Computed values

At the PET-OMat-S (machine-learned potential) level, Ca4Ag3PdZn2 (space group C2) shows a unit cell volume of 473.7 Å³ and a number of atoms in the cell of 20.
At the PBEsol level, SnBaS3 (space group C2/m, no. 12) shows a unit cell volume of 501.8 Å³ and a number of atoms in the cell of 20.
At the PBE level, Pb6SSe4Te (space group P-6m2, no. 187) shows a unit cell volume (Z = 1) of 448.0 Å³.
At the PBE level, VGaO4 (space group I-4, no. 82) shows a unit cell volume of 250.9 Å³ and a number of atoms in the cell of 12.